Calculated properties

At the HSE06 level, Ag3As11 (#8) shows a volume of the conventional unit cell (28 atoms) of 707.1 Å³ and a volume per atom of 25.25 Å³.

At the r2SCAN level, Sc3InB4 (#187) shows a volume of the conventional unit cell (Z = 1) of 105.7 Å³ and a volume per atom of 13.21 Å³.